VNi2Ga (Fm-3m) was studied in r2SCAN+rVV10, where its volume of the unit cell equals 187.5 Å³ and its number of formula units Z equals 4.
BaGaAlS4 (P4/nbm) was studied in rev-vdW-DF2, where its cell volume (Z = 2) equals 365.2 Å³ and its volume per atom equals 26.09 Å³.
AgAl2Se4 (I-4) was studied in r2SCAN+rVV10, where its volume of the conventional unit cell equals 350.3 Å³ and its number of formula units Z equals 2.
Within rigid-ion Morse (force field), TiSi2O6 (C222) is found to have a volume of the unit cell (Z = 2) of 279.3 Å³.
URuGa5 (P4/mmm) was studied in r²SCAN (remark: not the ground state; doubtful), where its unit cell volume equals 126.9 Å³ and its number of atoms in the cell equals 7.
Within HSE, ZnIn2S4 (I-4) is found to have a conventional cell volume of 343.6 Å³, a number of atoms in the cell of 14 and a volume per atom of 24.54 Å³.
Within r²SCAN, PuCo3 (C2/m) is found to have a cell volume V (24 atoms) of 343.9 Å³.
Within r²SCAN, Sc2MnPd9 (P4/mmm) is found to have a volume of the unit cell of 185.0 Å³ and a number of formula units Z of 1.
Within r²SCAN, Mn2GaAl (P4/mmm) (remark: doubtful) is found to have a volume of the conventional unit cell of 55.97 Å³ and a number of formula units Z of 1.
Pd3CuO (Pm-3m) was studied in r²SCAN, where its cell volume V (5 atoms) equals 69.73 Å³ and its volume per atom equals 13.95 Å³.
W2Re4Ir (Cmcm) was studied in r²SCAN, where its volume of the conventional unit cell equals 419.2 Å³ and its number of atoms in the cell equals 28.
Within PET-OMat-S (machine-learned potential), Mg2Sc2Cu3Zn (P-4m2) is found to have a cell volume V of 133.4 Å³ and a number of formula units Z of 1.
Hf2ZrPt3Al3 (Amm2) was studied in PBEsol+SOC, where its unit cell volume equals 309.6 Å³ and its number of formula units Z equals 2.
Within r²SCAN, BrF5 (I4) is found to have a cell volume V (12 atoms) of 181.1 Å³.
Within r²SCAN, La12Co2Ir5 (C2/m) is found to have a cell volume of 1101 Å³ and a number of formula units Z of 2.
KRh2P2 (I4/mmm) was studied in r²SCAN, where its unit cell volume (10 atoms) equals 200.1 Å³.
Ni3Ga7 (Im-3m) was studied in r²SCAN, where its unit cell volume (40 atoms) equals 585.2 Å³ and its volume per atom equals 14.63 Å³.
Within GGA-PBEsol, Pb3Cd2S4Se (R3m) is found to have a unit cell volume (hexagonal axes) of 710.5 Å³, a number of formula units Z of 3 and a volume per atom of 23.68 Å³.
pyrochlore Hg2Ru2O7 was studied in r²SCAN, where its unit cell volume (Z = 8) equals 1069 Å³ and its volume per atom equals 12.15 Å³.
Within BEEF-vdW, Mg3RuPd2InGa2 (Amm2) is found to have a unit cell volume (18 atoms) of 318.8 Å³.
Mg8Au6Al (R-3) was studied in r²SCAN, where its unit-cell volume (hexagonal axes) equals 880.6 Å³, its number of atoms in the cell equals 45 and its volume per atom equals 19.57 Å³.
TiGe2O6 (Pbcn) was studied in r²SCAN, where its unit cell volume equals 341.6 Å³, its number of formula units Z equals 4 and its volume per atom equals 9.490 Å³.
Within MS1, CsO2Cl (Cmcm) is found to have a cell volume (Z = 4) of 392.8 Å³.
Within r²SCAN, VMnCo3Sn (C2/m) is found to have a conventional cell volume of 313.2 Å³ and a number of formula units Z of 4.
SrIn3 (P63/mmc) was studied in r²SCAN, where its conventional cell volume (Z = 2) equals 231.4 Å³ and its volume per atom equals 28.92 Å³.
Within HSE06+D3, HoCoO3 (Pnma) is found to have a unit cell volume of 196.2 Å³ and a number of atoms in the cell of 20.
CsAgPdF6 (P312) was studied in r²SCAN, where its unit cell volume (9 atoms) equals 187.3 Å³.
Within PET-OMat-S (machine-learned potential), TiCuNiAl (P4mm) is found to have a volume of the conventional unit cell of 53.16 Å³ and a number of atoms in the cell of 4.
Pt2Cd3 (P-3m1) was studied in r2SCAN+rVV10, where its cell volume (Z = 1) equals 97.46 Å³.
SrRhSn (P4/nmm) was studied in GGA-PBEsol, where its unit-cell volume (6 atoms) equals 150.3 Å³.
Within GGA-PBE, KFe2As2 (I4/mmm) is found to have a unit cell volume (Z = 2) of 198.6 Å³.
HfC2 (P6/mmm) was studied in rev-vdW-DF2, where its unit cell volume equals 28.66 Å³, its number of atoms in the cell equals 3 and its volume per atom equals 9.555 Å³.